DFT results

Within r2SCAN+rVV10, the zirconium cobalt tin telluride Zr2Co2SnTe (R3m) is found to have a conventional cell volume (hexagonal axes) of 333.4 Å³ and a number of atoms in the cell of 18.

intermetallic TiNb2Mo (Fm-3m) was studied in r²SCAN, where its unit cell volume equals 272.8 Å³ and its number of atoms in the cell equals 16.

the niobium osmium tin boride Nb2Os5SnB2 (P4/mbm) was studied in GGA-PBE, where its cell volume V (Z = 2) equals 277.8 Å³.

willemite-type Zn2GeO4 was studied in HSEsol, where its cell volume V (hexagonal axes, 126 atoms) equals 1642 Å³.

Within HSE, LiSbO3 (C2/m) is found to have a unit cell volume (20 atoms) of 237.4 Å³ and a volume per atom of 11.87 Å³.

Within r²SCAN, ScNiSb (F-43m) is found to have a volume of the unit cell of 249.2 Å³ and a number of atoms in the cell of 12.

K2NiF4-type La2CoO4 was studied in r2SCAN+U, where its volume of the unit cell equals 191.8 Å³ and its number of atoms in the cell equals 14.

Within GGA-PBEsol, BC2V6 (R-3) is found to have a cell volume (hexagonal axes, 27 atoms) of 292.6 Å³.

Within r²SCAN, CuAl2-type Zr2Rh is found to have a volume of the unit cell (Z = 4) of 238.5 Å³.

Within GGA-PBEsol, the niobium chromium carbide NbCrC (P3m1) is found to have a unit-cell volume of 35.02 Å³ and a number of atoms in the cell of 3.

Within LAK, MgHfPt2 (Fm-3m) is found to have a volume of the conventional unit cell of 277.6 Å³ and a number of formula units Z of 4.

Within r²SCAN, Mg6B2N (P-3m1) is found to have a unit cell volume (Z = 1) of 140.7 Å³ and a volume per atom of 15.63 Å³.

Within PET-OMat-S (machine-learned potential), intermetallic AgCu2Al (Pmmn) is found to have a unit-cell volume (Z = 2) of 111.6 Å³.

Within r²SCAN, YCo2B2 (Fddd) is found to have a volume of the unit cell (40 atoms) of 475.4 Å³ and a volume per atom of 11.88 Å³.

Pb4SeTe3 (R-3m) was studied in GFN1-xTB (tight binding), where its unit cell volume (hexagonal axes) equals 697.0 Å³, its number of formula units Z equals 3 and its volume per atom equals 29.04 Å³.

TiIrRhIn (I-4m2) was studied in rSCAN, where its unit cell volume (Z = 2) equals 124.9 Å³.

Within r²SCAN, TaFeCo2 (P4/mmm) is found to have a volume of the conventional unit cell of 51.96 Å³ and a number of formula units Z of 1.

ScRhAu2 (I4/mmm) was studied in PET-OMat-S (machine-learned potential), where its unit cell volume equals 136.1 Å³ and its number of atoms in the cell equals 8.

MoNi3As3 (Cm) was studied in r2SCAN+rVV10, where its conventional cell volume equals 1940 Å³ and its number of atoms in the cell equals 140.

Within r²SCAN, CaBe2P2 (P-3m1) is found to have a unit cell volume of 80.54 Å³, a number of atoms in the cell of 5 and a volume per atom of 16.11 Å³.

Sr3Ca4O5(O2)2 (I4/mmm) was studied in r²SCAN, where its conventional cell volume equals 460.8 Å³, its number of atoms in the cell equals 32 and its volume per atom equals 14.40 Å³.

rhodochrosite (MnCO3) (R-3c) was studied in MACE-MPA-0 (machine-learned potential), where its volume of the unit cell (hexagonal axes) equals 329.6 Å³ and its number of formula units Z equals 6.

Within r²SCAN, the yttrium chromium selenide Y3CrSe6 (Pnnm) is found to have a volume of the unit cell (Z = 4) of 920.0 Å³ and a volume per atom of 23.00 Å³.

the lutetium copper scandium sulfide LuCu2ScS4 (P3m1) was studied in HSEsol, where its unit cell volume (Z = 1) equals 147.8 Å³.

the lanthanum nickel gallium silicide La2NiGaSi2 (Imm2) was studied in MACE-MPA-0 (machine-learned potential), where its unit-cell volume equals 259.4 Å³ and its number of atoms in the cell equals 12.

Sr2Mo6O(OH)2S5 (P21/m) was studied in GGA-PBEsol, where its volume of the unit cell equals 649.1 Å³ and its number of formula units Z equals 2.

Within GGA-PBE, the zinc oxide ZnO is found to have a unit cell volume (Z = 2) of 49.64 Å³ and a volume per atom of 12.41 Å³.

the zinc mercury telluride ZnHg4Te5 (R3m) was studied in Stillinger-Weber (force field), where its cell volume (hexagonal axes, 30 atoms) equals 975.2 Å³.

Within MACE-MPA-0 (machine-learned potential), ZrSiC2 (P63mc) is found to have a cell volume of 106.6 Å³, a number of atoms in the cell of 8 and a volume per atom of 13.33 Å³.

In2Ga2STe3 (P3m1) was studied in LDA, where its unit cell volume (8 atoms) equals 235.5 Å³.

the scandium molybdenum oxide Sc3MoO7 (C2221) was studied in r2SCAN+U, where its conventional cell volume equals 501.6 Å³ and its number of atoms in the cell equals 44.

Ta3SbO10 (Pm) was studied in MACE-MPA-0+D3(BJ) (machine-learned potential), where its unit cell volume equals 197.1 Å³ and its number of formula units Z equals 1.